Compound & Symmetry & Method & Theoretical band gap [eV] \\
\hline
double perovskite Cs$_2$NaInF$_6$ & - & DFT-r2SCAN & 6.51 \\
RbSbAsF7 & P-1 & DFT-HSE06 & 5.58 \\
MgGaO(PO$_4$) & C2/m, #12 & DFT-HSE06 & 6.02 \\
AgZn$_4$Te$_4$Br & R3m, #160 & DD-r2SCANH with spin-orbit coupling & 1.97 \\